Formula & Space group & System & Theory & Remark & Result \\
\hline
TiPtAl & P63/mmc & - & r²SCAN & - & elastic constant (C11) 313 GPa; elastic constant (C12) 149 GPa; elastic constant (C13) 110 GPa; elastic constant (C33) 206 GPa; elastic constant (C44) 34.2 GPa \\
Co2RuZnN & P4/mmm & - & r²SCAN & - & largest spin moment within a sphere 1.29 μB; best other order less best altermagnet -170 meV per magnetic atom \\
Rb2O2 & Cmce & - & r²SCAN & - & electron density of states mass 2.0 m_e; effective density of conduction states at 300 K 7.3e+19 per cm³; distance to the next conduction band 0.99 eV; hole mass 11 m_e; hole density of states mass 14 m_e; effective density of valence states at 300 K 1.3e+21 per cm³ \\
MoO & I4132 & compare: mixture & BEEF-vdW & - & formation energy in BEEF-vdW -1.344 eV per atom; spread of the formation energy over BEEF-vdW's ensemble 0.197 eV per atom; spread of the energy above the mixture of its competing phases 46 meV per atom; share of the ensemble in which it lies below the mixture of its competing phases 7 % \\
Ta2PdSe4S2 & C2/m & - & HSE06 & - & calculated band gap with spin-orbit coupling 0.00 eV \\
Zr10Sn7 & P-31m & - & r²SCAN & - & formation energy -0.64 eV/atom \\
Zr2Ru5SiB2 & P4/mbm & - & r²SCAN & - & electrons per atom (filled shells, B 2p) 2.4; band centre from the Fermi level (filled shells, B 2p) -4.08 eV \\
zinc-blende InP & F-43m & nickel substitutional on indium, under the most favorable growth conditions for the defect & r2SCAN+rVV10 with HSE06 band edges & - & formation energy with Fermi level in mid gap 1.89 eV \\
ordered In0.125Ga0.875N & Cm & vacant nitrogen site, on the 2a site, fractional coordinates 0.69, 0, 0.0 & DD-RSH-CAM & further charges may be stable & transition level above valence band (+3/+1) 1.04 eV; transition level below conduction band (+3/+1) 2.03 eV; transition level above valence band (+1/0) 3.04 eV; transition level below conduction band (+1/0) 0.02 eV \\
Ag2CdGeS4 & I-42m & - & r²SCAN & - & electron effective mass 0.17 m_e \\
Nb4AuZnC2 & P-6m2 & - & r²SCAN & - & absorption of a small sphere in water (400 to 700 nm) 12 μm²/μm³; absorption of a small sphere in water (700 to 1350 nm) 5.2 μm²/μm³ \\
MgScNi4 & F-43m & - & MACE-MPA-0 (machine-learned potential) & - & lowest optical phonon at the zone centre (negative if imaginary) 114.2 cm⁻¹ \\